formula, symmetry, case, expt., method, result
tetragonal MgBiO2I, #99, -, -, r2SCAN+rVV10, density 6.29 g/cm³; energy above competing phases 106 meV/atom; cohesive energy 4.07 eV/atom
RuRh6B3, P63mc, no spin, -, r²SCAN, density 10.80 g/cm³; cohesive energy 5.99 eV/atom; states at Fermi level 1.09 per eV per atom
monoclinic Pb2ZnB2O6, #5, nonmagnetic calculation, -, r2SCAN+rVV10, density 7.72 g/cm³; cohesive energy 5.38 eV/atom
Al2Si2O5F4, P1, -, -, r²SCAN, density 3.12 g/cm³; cohesive energy 6.01 eV/atom
CdP2, Pna21, -, "density 4.18 g/cm³ (α, single crystal, X-ray)", PBE, density 4.03 g/cm³; energy above competing phases -55 meV/atom; cohesive energy 2.72 eV/atom
orthorhombic barium mercury sulfide (BaHgS2), #26, -, density 5.92 g/cm³ (measured density), r²SCAN, density 5.87 g/cm³; energy above competing phases -31 meV/atom; cohesive energy 3.49 eV/atom
Ca5Fe3O12, P1, -, -, r²SCAN, density 4.07 g/cm³; energy above competing phases 33 meV/atom; cohesive energy 5.25 eV/atom; states at Fermi level 0.03 per eV per atom
rhombohedral indium vanadium iodide (InVI3), #161, -, -, r2SCAN+U+rVV10, density 5.17 g/cm³; energy above competing phases 112 meV/atom
triclinic AlCsGe2S6, #1, -, -, PBE, density 3.09 g/cm³; energy above competing phases -22 meV/atom; cohesive energy 3.76 eV/atom
monoclinic rubidium thorium oxide (Rb4ThO4), #12, -, -, r²SCAN, density 5.12 g/cm³; energy above competing phases 15 meV/atom; cohesive energy 4.42 eV/atom
Lu2Bi2Hf3S12, C2/m, -, -, r2SCAN+rVV10, density 5.87 g/cm³; energy above competing phases 59 meV/atom; cohesive energy 5.28 eV/atom
cubic neptunium telluride (NpTe), #225, -, -, r²SCAN, density 9.63 g/cm³; cohesive energy 4.65 eV/atom; states at Fermi level 0.83 per eV per atom
tetragonal intermetallic HfRh2Pd, #123, -, -, PBEsol, density 13.60 g/cm³; states at Fermi level 0.85 per eV per atom
tetragonal intermetallic Cu3Al, #139, -, -, r²SCAN, density 7.50 g/cm³; cohesive energy 4.02 eV/atom; states at Fermi level 0.31 per eV per atom
monoclinic CuRbSb2Te4, #11, -, -, r2SCAN+rVV10, density 5.73 g/cm³; energy above competing phases 49 meV/atom; cohesive energy 2.88 eV/atom
Sm2NiBi4, P-4m2, -, -, r²SCAN, density 10.16 g/cm³; energy above competing phases 22 meV/atom; states at Fermi level 0.47 per eV per atom
K6Ni5F24, R-3m, -, -, r2SCAN+U, density 3.36 g/cm³; energy above competing phases 76 meV/atom
monoclinic lanthanum iridium bromide (La4IrBr5), #12, -, -, r2SCAN+rVV10, density 5.62 g/cm³; energy above competing phases 33 meV/atom; cohesive energy 4.98 eV/atom; states at Fermi level 0.35 per eV per atom
CaPdN, P42/mmc, -, -, r²SCAN, density 5.34 g/cm³; energy above competing phases 54 meV/atom; cohesive energy 4.28 eV/atom; states at Fermi level 0.41 per eV per atom
orthorhombic cadmium vanadium oxide (CdVO3), #62, -, -, r2SCAN+rVV10, density 5.31 g/cm³; energy above competing phases 1 meV/atom; cohesive energy 5.12 eV/atom
orthorhombic intermetallic TaIr, #51, -, -, r²SCAN, density 19.54 g/cm³; energy above competing phases 10 meV/atom; cohesive energy 8.18 eV/atom; states at Fermi level 0.70 per eV per atom
trigonal TlC6F, #156, -, -, r2SCAN+rVV10, density 4.67 g/cm³; energy above competing phases 65 meV/atom; cohesive energy 6.59 eV/atom
BaFe2S4, Imm2, -, -, r2SCAN+rVV10, density 3.51 g/cm³; cohesive energy 4.57 eV/atom
orthorhombic CrLiSiO4, #63, -, -, r2SCAN+U, density 3.79 g/cm³; energy above competing phases 37 meV/atom
orthorhombic neodymium tungsten oxide (Nd2WO6), #19, -, "Nd2WO6 (monoclinic, scheelite-related, C2/c): density 7.55 g/cm³ (single crystal, X-ray density, X-ray diffraction)", r²SCAN, density 7.36 g/cm³; energy above competing phases -40 meV/atom
orthorhombic Al3CuP2S2, #31, -, -, r²SCAN, density 2.89 g/cm³; energy above competing phases 49 meV/atom; cohesive energy 4.23 eV/atom
cubic zirconium nickel phosphide (Zr3Ni20P6), #225, -, -, r²SCAN, density 7.95 g/cm³; energy above competing phases 30 meV/atom; cohesive energy 5.08 eV/atom; states at Fermi level 0.58 per eV per atom
orthorhombic intermetallic Sc2Mn3Rh, #63, -, -, r²SCAN, density 6.00 g/cm³; energy above competing phases 19 meV/atom; cohesive energy 4.28 eV/atom; states at Fermi level 0.77 per eV per atom
Mg2Al, P-62m, -, -, PBEsol, density 2.06 g/cm³; states at Fermi level 0.40 per eV per atom
hexagonal lanthanum cadmium phosphide (LaCd3P3), #194, -, -, r²SCAN, density 5.53 g/cm³; energy above competing phases -49 meV/atom; cohesive energy 3.15 eV/atom
hexagonal ScBC, #194, -, -, r²SCAN, density 4.20 g/cm³; cohesive energy 6.60 eV/atom; states at Fermi level 0.12 per eV per atom
rhombohedral Bi2PbTe2S2, #166, -, "Bi2PbTe2S2 (aleksite, P-3m1): density 7.59 g/cm³ (calculated from X-ray cell)", rev-vdW-DF2, density 7.41 g/cm³; energy above competing phases -2 meV/atom